Simulation summary

We ran DFT (r2SCAN) on a neutral missing Mo atom (v_Mo) in MoZn6 (Fm-3m) (Mo-rich growth conditions) (remark: ends as Zn on Mo's site beside a vacancy of Zn) and found that its defect formation enthalpy ΔHf is 1.31 eV.
When BaMn2P2O (P4/mmm) is calculated with DFT (PBEsol), the computed Eg is 0.00 eV.